Computed values

- ScGaO3 [No. 12]: PBEsol cell volume 234.4 Å³, number of atoms in the cell 20
- Gd4CoIn [No. 216]: PBE+U unit-cell volume (96 atoms) 2573 Å³
- KCu4O3 [P4/mmm]: SCAN cell volume V 106.6 Å³, number of atoms in the cell 8
- MoFeIr2 [No. 123]: PBEsol unit-cell volume (4 atoms) 53.25 Å³
- TaVN2 [No. 174]: PW91 cell volume V 125.7 Å³, number of atoms in the cell 12, volume per atom 10.48 Å³
- AlGaS3 [R32]: LDA conventional cell volume (hexagonal axes) 520.3 Å³, number of formula units Z 6
- LiFe3N [No. 221]: r²SCAN cell volume V 56.05 Å³, number of formula units Z 1, volume per atom 11.21 Å³
- In3GaAs4 [No. 25]: RPBE cell volume (8 atoms) 231.1 Å³
- B19 WIr [Pmma]: HSE12+SOC conventional cell volume 58.72 Å³, number of atoms in the cell 4
- HfZrSbN [No. 187]: MACE-MPA-0 (machine-learned potential) unit cell volume (Z = 2) 137.1 Å³, volume per atom 17.14 Å³
- Ta4Ru [I4/m]: r²SCAN conventional cell volume (10 atoms) 170.1 Å³
- SnSi2O6 [No. 5]: MACE-MPA-0 (machine-learned potential) volume of the conventional unit cell (18 atoms) 268.1 Å³, volume per atom 14.90 Å³